PET-OMat-S+D3(BJ) (machine-learned potential) run on ZrHfS₄ in P3m1, no. 156 finished: volume of the conventional unit cell = 131.4 Å³, number of formula units Z = 1, volume per atom = 21.90 Å³
GGA-PBE run on ZrHfN₂ in C2/m, no. 12 finished: cell volume (16 atoms) = 191.1 Å³, volume per atom = 11.95 Å³
r²SCAN run on Al₂CO in P4̄m2, no. 115 finished: unit-cell volume (4 atoms) = 44.26 Å³
LDA run on Nb3Rh in Pm-3n finished: cell volume V (8 atoms) = 130.8 Å³
GGA-PBEsol run on TaTlS₃ in Pnma, no. 62 finished: unit-cell volume (Z = 4) = 448.2 Å³
HSE03 run on InLi₄La in Cmmm, no. 65 finished: volume of the unit cell (12 atoms) = 271.6 Å³, volume per atom = 22.63 Å³
r²SCAN run on FeAg₁₈N₆Se₅O₁₈ in P3, no. 143 finished: volume of the unit cell = 704.6 Å³, number of atoms in the cell = 48
r²SCAN run on AlCuF₆ in P3̄, no. 147 (remark: doubtful) finished: volume of the conventional unit cell = 257.6 Å³, number of atoms in the cell = 24, volume per atom = 10.73 Å³
GGA-PBEsol run on wurtzite MgSe in P63mc finished: unit cell volume = 104.6 Å³, number of formula units Z = 2
PET-OMat-S (machine-learned potential) run on RhFe₃Si₄ in R3, no. 146 finished: unit cell volume (hexagonal axes, Z = 3) = 278.4 Å³
r²SCAN run on Hf₄Si₂AsS in P6̄m2, no. 187 finished: cell volume V = 151.4 Å³, number of formula units Z = 1, volume per atom = 18.92 Å³
r2SCAN+rVV10 run on C₈H₆CrS₄ in P1̄, no. 2 finished: unit-cell volume (38 atoms) = 557.4 Å³
r²SCAN run on Tc₂ThLi₂O₇ in I4/mmm, no. 139 finished: conventional cell volume = 280.8 Å³, number of formula units Z = 2
TM run on Bi₂FeTa₆ in P6̄2m, no. 189 finished: unit cell volume (9 atoms) = 166.5 Å³, volume per atom = 18.50 Å³
SevenNet-0 (machine-learned potential) run on Hf₃NaO₆ in Cm, no. 8 finished: unit cell volume = 258.8 Å³, number of atoms in the cell = 20
LDA run on BiCdO₂Cl in P2₁/m, no. 11 finished: cell volume (Z = 2) = 181.3 Å³, volume per atom = 18.13 Å³
r2SCAN+rVV10 run on Na₃I₂Br in Immm, no. 71 finished: unit-cell volume (12 atoms) = 364.8 Å³
r²SCAN run on ReLuC₂ in P6₃/mmc, no. 194 finished: volume of the unit cell (Z = 2) = 91.84 Å³
r²SCAN run on LiZr₂S₄ in P2/m, no. 10 finished: cell volume V = 144.6 Å³, number of atoms in the cell = 7, volume per atom = 20.66 Å³
r²SCAN run on Na₂As₂SeS₃ in P1, no. 1 finished: conventional cell volume = 390.9 Å³, number of atoms in the cell = 16, volume per atom = 24.43 Å³
r2SCAN+U run on perovskite-type VCdO₃ finished: conventional cell volume = 213.4 Å³, number of atoms in the cell = 20, volume per atom = 10.67 Å³
r²SCAN run on Ni₅SrP₂ in R3̄m, no. 166 finished: unit cell volume (hexagonal axes, Z = 3) = 333.4 Å³, volume per atom = 13.89 Å³
revPBE run on AlGa₃Sb₄ in P3m1, no. 156 finished: unit cell volume = 245.5 Å³, number of formula units Z = 1
GFN1-xTB (tight binding) run on GaAl₃As₄ in P4̄3m, no. 215 finished: cell volume V (8 atoms) = 177.9 Å³